Calculated properties

Compound & Symmetry & Theory & Result \\
\hline
As$_3$SbTa$_5$ & #8 & CHGNet 0.3.0 (machine-learned potential) & cell volume V (18 atoms) 353.0 Å³ \\
AlGe$_2$InSr & #156 & DFT (r2SCAN) & unit-cell volume (Z = 1) 125.1 Å³ \\
ZnSiN2 & R3m & vdW-DF & unit cell volume (hexagonal axes) 133.9 Å³; number of formula units Z 3 \\
KO$_6$PbTa$_2$ & #225 & SevenNet-0 (machine-learned potential) & cell volume V (Z = 4) 534.8 Å³ \\